First-principles data

* Li2MgBr4 (space group Cmmm), +0.8% uniaxial strain along [010]: DFT-LDA volume per atom 22 Å³ per atom